Simulation summary

Task: estimate the r2SCAN meta-GGA result for LiTbP4O12 (space group C2/c).
Answer: shear modulus 38.5 GPa, Young's modulus 95.4 GPa, Poisson ratio 0.24, density 3.61 g/cm³, hydrostatic bulk modulus 59.8 GPa and universal anisotropy index 0.57

Q: What does r2SCAN meta-GGA give for HfNbPd (space group P4/nmm)?
A: The shear modulus is 53.6 GPa, the Young's modulus is 144 GPa, the Poisson ratio is 0.34, the density is 11.6 g/cm³, the hydrostatic bulk modulus is 154 GPa and the universal anisotropy index is 0.41.

Q: What does r2SCAN meta-GGA give for Cu4PtO5 (space group P2/m)?
A: The shear modulus is 33.5 GPa, the Young's modulus is 94.4 GPa, the Poisson ratio is 0.41, the density is 7.85 g/cm³, the hydrostatic bulk modulus is 166 GPa and the universal anisotropy index is 7.9.

Q: What does r2SCAN meta-GGA give for Ti5CrFe4 (space group P4/mmm)?
A: The shear modulus is 104 GPa, the Young's modulus is 263 GPa, the Poisson ratio is 0.26, the density is 6.56 g/cm³, the hydrostatic bulk modulus is 184 GPa and the universal anisotropy index is 0.27.

Task: estimate the r2SCAN meta-GGA result for La3Ag4Ga2 (space group C2/m).
Answer: shear modulus 18.6 GPa, Young's modulus 50.6 GPa, Poisson ratio 0.36, density 7.49 g/cm³, hydrostatic bulk modulus 52.8 GPa and universal anisotropy index 1.1

Q: What does r2SCAN+rVV10 give for MnScAlSe4 (space group P3m1)?
A: The shear modulus is 19 GPa and the Young's modulus is 50 GPa.

Task: estimate the r2SCAN meta-GGA result for Ti3VRh2 (space group P4/mmm).
Answer: shear modulus 63.1 GPa, Young's modulus 169 GPa, Poisson ratio 0.34, density 7.45 g/cm³, hydrostatic bulk modulus 175 GPa and universal anisotropy index 0.38

Task: estimate the r2SCAN+rVV10 result for CaSn2As2 (space group R-3m).
Answer: shear modulus 36 GPa and Young's modulus 86 GPa

Q: What does r2SCAN+rVV10 give for CaLaAsS (space group R3m)?
A: The shear modulus is 39.3 GPa, the Young's modulus is 97.3 GPa, the Poisson ratio is 0.24, the density is 4.47 g/cm³, the hydrostatic bulk modulus is 61.6 GPa and the universal anisotropy index is 0.29.

Q: What does r2SCAN meta-GGA give for Na2Ba6Ru2V2O17 (space group P63/mmc)?
A: The shear modulus is 40.1 GPa, the Young's modulus is 103 GPa, the Poisson ratio is 0.28, the density is 5.46 g/cm³, the hydrostatic bulk modulus is 79.3 GPa and the universal anisotropy index is 0.17.

Task: estimate the r2SCAN meta-GGA result for Al16Sn7VO32 (space group Cm).
Answer: shear modulus 39 GPa and Young's modulus 99 GPa

Q: What does r2SCAN meta-GGA give for double perovskite Ba2InNbO6?
A: The shear modulus is 87 GPa and the Young's modulus is 221 GPa.